Formula; Symmetry; Case; Theory; Remark; Result
MgMn2Se3; P63/mcm; -; r2SCAN; -; ΔHf -1.09 eV atom⁻¹
hexagonal MoSe2 (0001) grown on tetragonal NbO2 (100); -; -; r2SCAN+rVV10 with HSE06 band edges; -; "valence band offset ΔEv (positive if lower in NbO2) 0.17 eV; conduction band offset ΔEc (positive if lower in NbO2) 0.05 eV"
triclinic As4 O1 S3; P1; -; r2SCAN+D3(BJ); -; theoretical E_gap 0.56 eV
Cs5PuO6; C2/m; -; r2SCAN; -; "elastic constant C11 63.7 GPa; elastic constant C12 28.4 GPa; elastic constant C13 20.1 GPa; elastic constant C22 54.8 GPa; elastic constant C23 9.7 GPa; elastic constant C33 71.1 GPa"
orthorhombic As1 Pd1 Pt3; Cmcm; -; r2SCAN; -; "mean net atomic charge of Pd from Bader analysis 0.06 e; mean net atomic charge of Pt from Bader analysis -0.19 e; mean net atomic charge of As from Bader analysis 0.50 e"
trigonal C1 Ge1 Nb1 V1; P-3m1; -; r2SCAN; -; "absorptive part of the interband relative permittivity at 3 eV 16; absorptive part of the interband relative permittivity at 5 eV 14"
tetragonal Mg14 Sc1 Zr1; P4/mmm; -; r2SCAN; -; theoretical E_gap 0.00 eV
orthorhombic Ga1 H3 Rb1; Imm2; -; r2SCAN; -; average volume per atom 19.8 A^3/atom
tetragonal Ge1 Te4 Zn2; I-42m; -; r2SCAN+rVV10; -; "pressure derivative of the highest mode frequency 3.5 cm-1/GPa; Gruneisen parameter of the highest phonon mode 0.53; γ_min for phonon modes with ω ≥ 50 cm-1 -0.1; modulus of volume elasticity 34 GPa"
glassy nickel-iridium-tantalum (52 at.% Ni, 39 at.% Ir and 9 at.% Ta); -; -; r2SCAN; "a learned potential made the glass; some cells are partly ordered; not converged"; thermopower at 300 K 2.0 μV/K
(10-10) hexagonal As1 Sr1 surface; P-62m; -; r2SCAN; -; surface energy γ 0.90 J/m^2
rhombohedral Br6 Ca1 Pt1; R-3; -; PBEsol; -; lowest ω_opt(Γ) (< 0 if imaginary) 59.56 cm⁻¹
tetragonal Ga3 K2; I4/mmm; -; a learned potential, harmonic, on a structure that the potential relaxed and DFT didn't; -; "lowest Γ-point optical phonon frequency from a machine-learned potential (negative if imaginary) 45 cm⁻¹; MLIP highest zone-center phonon frequency without the non-analytical correction 278 cm⁻¹; phonon ω_min over cell-doubling q (ML potential, < 0 if imaginary) 19 cm⁻¹; largest imaginary phonon frequency from a machine-learning potential (given as negative, 0 if none) 0 cm⁻¹; phonon ω_max (MLIP) 278 cm⁻¹; MLIP-predicted mean phonon wavenumber 117 cm⁻¹"
m-HfO2; -; substitutional lanthanum impurity at the hafnium site complexed with a substitutional sulfur impurity at the oxygen site; PBE0; "the host may rearrange around La_Hf–S_O(+3); a level of La_Hf–S_O may be missing"; E_bind (positive means attraction) for La(Hf)⁻ + S(O)⁴⁺ → (La(Hf)-S(O))³⁺ 1.48 eV
orthorhombic Fe1 Ni1 Pt2; Pmmm; -; EAM (force field); -; average volume per atom 12.7 A^3/atom
(110) tetragonal Ni4 Pt1 Sc5 surface; P4/mmm; 8.9 Å thin film; HISS; doubtful; average DOS within approximately ±0.2 eV of the Fermi level 0.503 states/eV per atom
monoclinic Cl6 Cs1 Fe1 Sb1; C2; -; r2SCAN+U+rVV10; -; "absolute local spin moment on Fe including SOC 3.62 μB; net spin magnetisation including spin-orbit coupling 4.00 μB per formula unit"
orthorhombic Br4 I2 Rb2 Ta1; Fmmm; -; r2SCAN+rVV10; -; "n-type DOS effective mass 2.0 m0; electron effective density of states (Nc) at 300 K 7e+19 per cm³; energy separation to the next conduction band of the same spin 0.22 eV; hole effective mass 11 m0; hole DOS effective mass 10 m0; effective valence band density of states (300 K) 8.1e+20 per cm³"
Mg2Cu2Ga3; C2/m; -; PBEsol; -; ΔHf -0.19 eV atom⁻¹
BaMgRhZn2; P4/mmm; -; r2SCAN; -; "reflectivity (450 nm) 35 %; reflectivity (550 nm) 39 %; reflectivity (633 nm) 37 %; reflectivity (650 nm) 36 %"
cubic CoSi (110)/cubic La2Zr2O7 (110) junction; -; -; r2SCAN+rVV10; -; "smallest cross-interface atomic separation 1.68 angstrom; potential step due to the interface dipole 2.38 eV"
orthorhombic Ag3 Au2 Ga1; Pmm2; -; r2SCAN; -; "reflectivity (450 nm) 65 %; reflectivity (550 nm) 65 %; reflectivity (633 nm) 75 %; reflectivity (650 nm) 77 %"
orthorhombic Al4 Ir1 Rh1 Y2; Amm2; -; r2SCAN; -; "unscreened free-electron (Drude) plasma energy 4.01 eV; smallest principal Drude plasma energy ħω_p 3.43 eV; energy of the lowest plasmon mode 15.70 eV; localised surface plasmon Q factor (−ε1/ε2) for 633 nm light 0.20; total solar absorptance of an opaque surface 43 %; visible light transmittance of a 10 nm film 31 %"
rhombohedral CaUO4; -; 300 K; r2SCAN; -; "phonon thermal conductivity 10 W m⁻¹ K⁻¹; lattice thermal conductivity κ_pure of isotopically pure material 10 W m⁻¹ K⁻¹; lattice thermal conductivity at a grain size of 100 nm 7.3 W m⁻¹ K⁻¹; phononic thermal diffusivity 3.9 mm²/s; ρc_v 2.57 MJ/(m³ K); anharmonic phonon line width in % of frequency (heat-capacity-weighted average) 1.8"
monoclinic Al2 K2 Sb3; P2_1/c; -; r2SCAN+rVV10; -; "theoretical smallest direct band-gap energy Eg,dir 1.40 eV; theoretical band gap with SOC 1.05 eV"
monoclinic Ca1 F7 V1; P2_1/m; -; r2SCAN shifted to the HSE06 gap; -; "photon energy hν at the 1 per micron onset of direct absorption 4.57 eV; theoretical absorption edge offset above Eg 0.15 eV; photon energy hν at the 10 per micron onset of direct absorption 4.86 eV; linear absorption coefficient (direct transitions, 589 nm) 0.00 per μm; ideal solar cell efficiency η (thickness L = 0.5 μm, direct absorption) 0.0 %"
LaMgAg2Al2; P-3m1; -; r2SCAN; -; "mean net atomic charge of La from Bader analysis 1.46 e; mean net atomic charge of Mg from Bader analysis 1.56 e; mean net atomic charge of Ag from Bader analysis -1.90 e; mean net atomic charge of Al from Bader analysis 0.39 e"
tetragonal Al1 Cu1 Te4 Zn2; I-42m; -; r2SCAN+rVV10 and r2SCAN; -; "frequency ω of the strongest infrared-active mode 308 cm⁻¹; intensity of the strongest IR band 511 km/mol; sum of IR intensities 1308 km/mol; max. polar LO freq. 320 cm⁻¹"
monoclinic Br6 Hg1 K2 Tl2; C2/m; -; r2SCAN+rVV10; -; "conduction-band effective mass along the [101] axis 0.77 m0; electron mass parallel to the b-axis 1.3 m0; electron mass 3° off the [10−1] direction 23 m0"
PtCu4Au4; I4/mmm; -; r2SCAN; -; "absorptive part of the interband relative permittivity at 3 eV 8.4; absorptive part of the interband relative permittivity at 5 eV 5.0"
monoclinic Na5 O10 P3; C2/c; -; r2SCAN with spin–orbit coupling; -; "spin-splitting energy ΔE (VB) 0.00 meV; coefficient α of the SOC-induced valence-band spin splitting 0.00 eV Å; conduction band spin-splitting energy 0.00 meV; conduction band spin splitting parameter αc 0.00 eV Å"
monoclinic ordered Hf0.5Ti0.5ZrSeO5; Cm; -; vdW-DF-C09; doubtful: it includes the strain energy of another functional's geometry; enthalpy of mixing ΔH_mix from the Pm end members HfZrSeO5 and TiZrSeO5 -4.321 meV per atom